According to r²SCAN+U+rVV10, K2Co(CO3)2·4H2O (P2_1/c) has a 46 component of the elastic stiffness tensor in Voigt notation of -1.0 GPa.
According to r2SCAN, Ba2GaSi (Amm2) has a 44 component of the elastic stiffness tensor in Voigt notation of 17.9 GPa, a 55 component of the elastic stiffness tensor in Voigt notation of 11.5 GPa and a 66 component of the elastic stiffness tensor in Voigt notation of 32.0 GPa.